First-principles data

monoclinic Sn2Na2O5 (C2/m, No. 12) was studied in MACE-MPA-0 (machine-learned potential), where its unit cell volume equals 303.6 Å³ and its number of atoms in the cell equals 18.

Within r2SCAN, monoclinic RhNaF5 (C2/c, No. 15) is found to have a unit cell volume of 403.5 Å³, a number of atoms in the cell of 28 and a volume per atom of 14.41 Å³.